First-principles data

HISS gives PuSi2 (space group I41/amd) (remark: not the ground state) a magnetic moment of 1.57 Bohr magnetons per atom.

r²SCAN+rVV10 gives Rb2ThPaTe4 (space group P2/m) a magnetic moment of 0.00 Bohr magnetons per atom.